compound & space group & functional & result \\
\hline
SrCu₂BSe₄ & I4̄2m & DFT-r2SCAN & resistivity × MFP, worst axis 33.7 ×10⁻¹⁶ Ω m² \\
Ag₆ZnSn & Amm2 & DFT-r2SCAN & resistivity × MFP, worst axis 12.5 ×10⁻¹⁶ Ω m² \\
Ce₂CuGe₆ & Amm2 & DFT-r2SCAN & resistivity × MFP, worst axis 55.6 ×10⁻¹⁶ Ω m²; current spin polarisation P -16 % \\
Rh₅Zn₄Si & P4/mmm & DFT-r2SCAN & resistivity × MFP, worst axis 25.1 ×10⁻¹⁶ Ω m² \\
Sc₆SiSe₅ & C2/m & DFT-r2SCAN & resistivity × MFP, worst axis 21.2 ×10⁻¹⁶ Ω m² \\
Zr₄AuAs & P4/mcc & DFT-r2SCAN & resistivity × MFP, worst axis 22.5 ×10⁻¹⁶ Ω m² \\
Zr₆IrBi₂ & P6̄2m & DFT-r2SCAN & resistivity × MFP, worst axis 47.4 ×10⁻¹⁶ Ω m² \\
Sc₄SiSe₃ & P2/c & DFT-r2SCAN & resistivity × MFP, worst axis 25.0 ×10⁻¹⁶ Ω m² \\
AgAuGa & P6̄m2 & DFT-r2SCAN & resistivity × MFP, worst axis 13.0 ×10⁻¹⁶ Ω m² \\
Hf5NbIn2 & I4/mmm & DFT-r2SCAN & resistivity × MFP, worst axis 20.9 ×10⁻¹⁶ Ω m² \\
Ca2Al & Pnma & DFT-r2SCAN & resistivity × MFP, worst axis 62.2 ×10⁻¹⁶ Ω m² \\
Ba₈Au₅F & I4̄ & DFT-r2SCAN & resistivity × MFP, worst axis 54.8 ×10⁻¹⁶ Ω m² \\
Sr₂Rh₃Ge₂ & Pmma & DFT-r2SCAN & resistivity × MFP, worst axis 31.0 ×10⁻¹⁶ Ω m² \\
NiP₄ & P2₁/c & DFT-r2SCAN & resistivity × MFP, worst axis 20.4 ×10⁻¹⁶ Ω m² \\
TaW₄Mo & P2₁/m & DFT-r2SCAN & resistivity × MFP, worst axis 11.2 ×10⁻¹⁶ Ω m² \\
MgCoGa₃ & Pnma & DFT-r2SCAN & resistivity × MFP, worst axis 21.0 ×10⁻¹⁶ Ω m² \\
MoRhPt & Imm2 & DFT-r2SCAN & resistivity × MFP, worst axis 17.4 ×10⁻¹⁶ Ω m² \\
CaMn₈S₁₆ & P3̄m1 & r2SCAN+rVV10 & resistivity × MFP, worst axis 183 ×10⁻¹⁶ Ω m²; current spin polarisation P 100 % \\
MoFeRhPt & I4̄m2 & DFT-r2SCAN & resistivity × MFP, worst axis 12.0 ×10⁻¹⁶ Ω m²; current spin polarisation P -14 % \\
CoPtSi₄ & R3̄m & DFT-r2SCAN & resistivity × MFP, worst axis 25.0 ×10⁻¹⁶ Ω m² \\
Sc₅Mn₂C₇ & Cmmm & DFT-r2SCAN & resistivity × MFP, worst axis 276 ×10⁻¹⁶ Ω m² \\
SmNi₂Ge₂ & I4/mmm & DFT-r2SCAN & resistivity × MFP, worst axis 12.7 ×10⁻¹⁶ Ω m² \\
Y5Sb4P & I4/mmm & r2SCAN+rVV10 & resistivity × MFP, worst axis 90.8 ×10⁻¹⁶ Ω m² \\
SrFe4Ge6 & I-42m & DFT-r2SCAN & resistivity × MFP, worst axis 67.2 ×10⁻¹⁶ Ω m² \\
SrPd2ZnAl & I-4m2 & DFT-r2SCAN & resistivity × MFP, worst axis 19.9 ×10⁻¹⁶ Ω m² \\
CaNiRhO₄ & C2/c & r2SCAN+U & resistivity × MFP, worst axis 291 ×10⁻¹⁶ Ω m²; current spin polarisation P 100 % \\
YMn2GeN & Cmcm & DFT-r2SCAN & resistivity × MFP, worst axis 383 ×10⁻¹⁶ Ω m² \\
DyNiSi₂ & Cmcm & DFT-r2SCAN & resistivity × MFP, worst axis 21.2 ×10⁻¹⁶ Ω m² \\
LaYGeS & R3m & r2SCAN+rVV10 & resistivity × MFP, worst axis 76.2 ×10⁻¹⁶ Ω m² \\
Ca2Mg & I4/mmm & DFT-r2SCAN & resistivity × MFP, worst axis 13.4 ×10⁻¹⁶ Ω m² \\
La₅Ni₂Al & I4/mcm & DFT-r2SCAN & resistivity × MFP, worst axis 30.8 ×10⁻¹⁶ Ω m²; current spin polarisation P 0.0 % \\
YAgAl3 & I-4m2 & DFT-r2SCAN & resistivity × MFP, worst axis 33.2 ×10⁻¹⁶ Ω m² \\